Calculated properties

At the r2SCAN level, CeCo₂Ge₂ (space group I4/mmm, no. 139) shows a computed energy gap of 0.00 eV.